Calculated properties

Crystal & Symmetry & Method & ⟨V_Bader⟩(Ba) [Å^3] & ⟨V_Bader⟩(N) [Å^3] & ⟨V_Bader⟩(Cl) [Å^3] & ⟨V_Bader⟩(F) [Å^3] \\
\hline
Ba6N3ClF2 & P-3m1, #164 & r2SCAN+rVV10 & 26.9 & 20.5 & 32.4 & 16.5 \\